DFT results

CoGa4 [Im-3m]; MACE-MPA-0 (machine-learned potential); unit-cell volume: 168.8 Å³; number of atoms in the cell: 10; volume per atom: 16.88 Å³
Sr2SnS3 [C2/c]; PET-OMat-S (machine-learned potential); unit-cell volume: 657.7 Å³; number of atoms in the cell: 24; volume per atom: 27.40 Å³
hexagonal AlF3 [P6/mmm]; r2SCAN+rVV10; unit-cell volume (12 atoms): 149.8 Å³
wolframite-type NbInO4; HSE06 hybrid DFT; unit-cell volume (12 atoms): 144.2 Å³
CoPd3Si8 [Pmmm]; SevenNet-0 (machine-learned potential); unit-cell volume (Z = 1): 185.9 Å³
orthorhombic HgSr2F6 [Immm]; r2SCAN meta-GGA; unit-cell volume: 279.4 Å³; number of formula units Z: 2
monoclinic ordered CdBr0.75Cl1.25 [Pm]; rVV10; unit-cell volume (12 atoms): 322.6 Å³
Ge3Si [R3m]; SevenNet-l3i5 (machine-learned potential); unit-cell volume (hexagonal axes): 273.4 Å³; number of atoms in the cell: 12
WFe3Si2 [P4/mmm]; HSE03; unit-cell volume: 65.35 Å³; number of formula units Z: 1
trigonal WTiN2 [P3m1]; GGA-PBE; unit-cell volume (Z = 1): 47.66 Å³
monoclinic ZrS2Br2 [C2/m]; r2SCAN+D3(BJ)-ATM; unit-cell volume: 533.0 Å³; number of atoms in the cell: 20; volume per atom: 26.65 Å³
Cs2NbCl6 [I4/mmm]; r2SCAN+rVV10; unit-cell volume (Z = 2): 535.1 Å³